Compound & Space group & Theory & Result \\
\hline
orthorhombic Ba3Pb2B3O9Cl & No. 20 & r²SCAN & unit cell volume 1202 Å³; number of atoms in the cell 72; volume per atom 16.70 Å³ \\
alpha-lithium orthoborate & - & PBE0 & unit cell volume (Z = 4) 241.4 Å³ \\
hexagonal tungsten molybdenum selenide WMoSe4 & No. 187 & r2SCAN+rVV10 & volume of the conventional unit cell 124.0 Å³; number of formula units Z 1; volume per atom 20.66 Å³ \\
trigonal ordered Sn0.75Ge0.25S0.5Se1.5 & No. 164 & LDA & conventional cell volume (12 atoms) 276.4 Å³ \\
Ba2CrRuO6 & P63mc & r²SCAN & cell volume V 266.0 Å³; number of atoms in the cell 20 \\
orthorhombic cadmium zinc sulfide CdZnS2 & No. 26 & r²SCAN & unit cell volume 178.6 Å³; number of formula units Z 2 \\
tetragonal K2PdCl4 (potassium tetrachloropalladate) & No. 123 & r2SCAN+rVV10 & volume of the unit cell 196.5 Å³; number of formula units Z 1; volume per atom 28.07 Å³ \\
triclinic aluminum vanadium molybdenum oxide AlVMoO7 & No. 2 & r²SCAN & unit cell volume 265.8 Å³; number of atoms in the cell 20 \\